Calculated properties

Sr2Ni5Sn4 (C2/m) was studied in r2SCAN meta-GGA, where its imaginary part of the interband dielectric function at 0.5 eV equals 58, its imaginary part of the interband dielectric function at 0.75 eV equals 33, its imaginary part of the interband dielectric function at 1 eV equals 28, its imaginary part of the interband dielectric function at 1.25 eV equals 24, its imaginary part of the interband dielectric function at 1.5 eV equals 19 and its imaginary part of the interband dielectric function at 2 eV equals 12.
Within r2SCAN meta-GGA, cubic Zr2MoIr (Fm-3m) is found to have an imaginary part of the interband dielectric function at 3 eV of 28 and an imaginary part of the interband dielectric function at 5 eV of 12.
hexagonal MgPdAg (P63/mmc) was studied in r2SCAN meta-GGA, where its imaginary part of the interband dielectric function at 0.5 eV equals 38, its imaginary part of the interband dielectric function at 0.75 eV equals 14, its imaginary part of the interband dielectric function at 1 eV equals 6.2, its imaginary part of the interband dielectric function at 1.25 eV equals 3.5, its imaginary part of the interband dielectric function at 1.5 eV equals 2.4 and its imaginary part of the interband dielectric function at 2 eV equals 2.8.
Within r2SCAN meta-GGA, tetragonal Pd5Cu2Sn (I4/mmm) is found to have an imaginary part of the interband dielectric function at 3 eV of 11 and an imaginary part of the interband dielectric function at 5 eV of 5.8.